Calculated properties

Zn5SeS4 in I-4m2 / r²SCAN / αe: 0.501 / polaron binding energy for electrons: 20 meV / m*_pol (electron): 0.20 mₑ / valence-band Fröhlich constant: 0.998 / hole polaron binding energy: 40 meV / hole polaron effective mass: 0.76 mₑ
CsCa(N3)3·H2O in #2, holes / HSE06+SOC (remark: The holes are so heavy that they may hop rather than move in bands, which the calculation assumes) / absolute Seebeck coefficient S(T = 600 K) at doping level N = 1e+18 cm⁻³: 780 uV/K / absolute Seebeck coefficient S(T = 600 K) at doping level N = 1e+19 cm⁻³: 581 uV/K / absolute Seebeck coefficient S(T = 600 K) at doping level N = 1e+20 cm⁻³: 384 uV/K / absolute Seebeck coefficient S(T = 600 K) at doping level N = 1e+21 cm⁻³: 190 uV/K
Sc8C3O in #166 / r²SCAN / elastic constant C11: 225 GPa / elastic constant C12: 57.5 GPa / elastic constant C13: 28.1 GPa / elastic constant C33: 177 GPa / elastic constant C44: 35.9 GPa / elastic constant C14: 12.2 GPa
TiNbRu2 in #123 / r²SCAN / per-atom electron population of the occupied Ti(3d) states: 2.7 / occupied Ti 3d band center relative to the Fermi level: -3.12 eV / per-atom electron population of the occupied Nb(4d) states: 4.1 / occupied Nb 4d band center relative to the Fermi level: -3.29 eV / per-atom electron population of the occupied Ru(4d) states: 7.3 / occupied Ru 4d band center relative to the Fermi level: -3.42 eV
Au2GaSb in #166 / r2SCAN+SOC (remark: doubtful: it includes the strain energy of another functional's geometry) / heat of formation: -0.1 eV atom⁻¹
BaSrPt4 in F-43m / r²SCAN / Ba-site Vzz: 0.00 ×10²¹ V/m² / Sr-site Vzz: 0.00 ×10²¹ V/m²
VBr2 in #164 / r2SCAN+SOC / MAE/V: 0.067 MJ/m³ / magnetocrystalline energy: 0.032 meV per magnetic atom
Ti3InN in #221, -1% isotropic strain within the (001) plane / vdW-DF3-opt1 / lowest Γ-point phonon frequency excluding acoustic modes (imaginary reported as negative): 164.8 cm⁻¹